{"formula": "Cd2SeTe", "sg": "C2", "xc": "bond-order (force field)", "cell volume [Å³]": 735.2, "number of formula units Z": 6}
{"formula": "rucklidgeite (Bi2PbTe4)", "xc": "r2SCAN+rVV10", "cell volume (hexagonal axes, Z = 3) [Å³]": 727.0}
{"formula": "Cu3FeSc4", "sg": "Pmmm", "xc": "GGA-PBEsol", "cell volume (8 atoms) [Å³]": 128.2, "volume per atom [Å³]": 16.03}
{"formula": "cadmium selenide (CdSe)", "sg": "Fm-3m", "xc": "LDA", "cell volume [Å³]": 172.0, "number of formula units Z": 4}